Calculated properties

Crystal	Symmetry	Method	Result
BiBaSe3	C2/m	PET-OMat-S (machine-learned potential)	cell volume V 720.0 Å³; number of formula units Z 4
magnesium titanium trioxide	P4mm	AM05	cell volume V (5 atoms) 62.31 Å³; volume per atom 12.46 Å³
Dy2TeS2	Immm	HSE06	cell volume V 301.3 Å³; number of formula units Z 2; volume per atom 30.13 Å³
BiNaO2	C2/c	PET-OMAD-S (machine-learned potential)	cell volume V 244.0 Å³; number of atoms in the cell 16
NiRu11	Pmm2	RPBE	cell volume V 165.4 Å³; number of atoms in the cell 12
Na3SbS2Se2	Fmm2	PBEsol	cell volume V 774.0 Å³; number of atoms in the cell 32
Ni2TiZrGe4	P4mm	MS0	cell volume V 120.4 Å³; number of formula units Z 1
ZnCo2Ge2	Pmma	r2SCAN	cell volume V 131.2 Å³; number of formula units Z 2
Sn3AgHf5	P6_3/mcm	r2SCAN	cell volume V (18 atoms) 376.7 Å³
KBa2SnS4Cl	I4/mcm	PBE	cell volume V (36 atoms) 1089 Å³; volume per atom 30.26 Å³
MgCdTe2	Pmm2	r2SCAN	cell volume V 414.1 Å³; number of formula units Z 3
Te11Se	C2	PBE+D3(BJ)	cell volume V (24 atoms) 756.1 Å³
CrAl3Cd2S8	R-3m	r2SCAN+rVV10	cell volume V (hexagonal axes, Z = 3) 810.2 Å³; volume per atom 19.29 Å³
Rb2ReF6	Fm-3m	r2SCAN+rVV10	cell volume V (Z = 4) 616.3 Å³
Mg8SbP3N12	Cm	r2SCAN+rVV10	cell volume V 548.2 Å³; number of formula units Z 2; volume per atom 11.42 Å³
W4TiC5	P6_3/mmc	r2SCAN	cell volume V 412.4 Å³; number of atoms in the cell 40
Hg2Pb	P6/mmm	PET-OMAD-S (machine-learned potential)	cell volume V 75.64 Å³; number of formula units Z 1
RaCa6O17P4	R-3m	r2SCAN	cell volume V (hexagonal axes, 84 atoms) 1103 Å³; volume per atom 13.13 Å³
Pb2TeO6	P312	r2SCAN	cell volume V 138.4 Å³; number of atoms in the cell 9; volume per atom 15.38 Å³
Pt3Li4O8	P4_332	r2SCAN	cell volume V 606.6 Å³; number of atoms in the cell 60
L12 Fe3Pt	Pm-3m	RPBE	cell volume V (4 atoms) 53.80 Å³
NiCoFe2Mn	Fmm2	PBEsol	cell volume V 213.6 Å³; number of atoms in the cell 20
Ba2Bi2O2S3	C2/m	r2SCAN	cell volume V (18 atoms) 449.7 Å³
Al6Ga6Ca4Li	Im-3m	r2SCAN	cell volume V 677.3 Å³; number of formula units Z 2